First-principles data

Ba2PbOsO6 (space group P-1), 189Os Mössbauer spectrum
functional: DFT (r2SCAN)
osmium isomer shift δIS (rel. to Ir-189 source): -0.88 mm/s

marcasite-type OsSb2, 189Os Mössbauer spectroscopy
functional: DFT (r2SCAN)
osmium isomer shift δIS (rel. to Ir-189 source): 1.05 mm/s